At the PBEsol level, Zn₆AgCuMg (Cm) shows a unit cell volume of 258.7 Å³ and a number of formula units Z of 2.

According to SCAN+rVV10, L12 Pd₃V (remark: not the ground state) has a cell volume of 56.95 Å³ and a number of formula units Z of 1.